First-principles data

Crystal; Functional; Remark; Result
Sb(0001)/NaF(110) (rock salt structure) stack; r2SCAN+rVV10; this method failed a lab check: a work of adhesion's change between two substrates; "separation work 0.230 J/m²; adhesion work (no more than twice the surface energy of the metal) 0.230 J/m²; wetting angle 104 °"
cubic BaTe(100)/cubic RbBr(100) interface; r2SCAN+rVV10; -; "ideal work of separation (W_sep) 0.485 J/m²; d_min (film–substrate) 3.45 Å; interface dipole Δ 0.759 eV"
Nb(110)/Al2O3(100) (β-gallia structure) stack; r2SCAN+rVV10; this method failed a lab check: a work of adhesion's change between two substrates; "separation work 0.84 J/m²; adhesion work (no more than twice the surface energy of the metal) 0.84 J/m²; wetting angle 131 °"
P42/ncm AuBr(001) on I4/mmm Ca4P2O(001); r2SCAN+rVV10; -; "ideal work of separation (W_sep) 0.47 J/m²; d_min (film–substrate) 2.56 Å; interface dipole Δ 1.60 eV"